First-principles data

chalcopyrite BeGeP₂, temperature: 300 by DFT (r2SCAN) → r2SCAN-BTE phonon thermal conductivity at room temperature, maximised over all directions 70.06 W/(m·K), κL (avg., isotopically pure, 300 K, r2SCAN-BTE) 80.78 W/(m·K), four-phonon scattering fraction for heat-carrying modes at room temperature from the Boltzmann transport equation with r2SCAN 5.4 %, phonon mean free path at 50% cumulative lattice thermal conductivity at room temperature (BTE, r2SCAN) 519.8 nm, BTE-calculated LTC along the a axis at room temperature using r2SCAN 66.47 W/(m·K), κ_lat,b (300 K, BTE, r2SCAN) 66.47 W/(m·K)
HfZrRh₂Bi₂ (Pm) by DFT (r2SCAN) → C44 56.0 GPa, C55 56.0 GPa, C66 58.3 GPa, C15 0.0 GPa, C25 0.0 GPa, C35 0.0 GPa